DFT results

Formula  Theory  Interlayer adhesion energy [meV/Å^2]  vdW gap width [Å]  Dipole-induced potential step at the interface [eV]
WTeSe/MoTeS vdW heterojunction  r2SCAN+rVV10  17.8  3.40  -0.113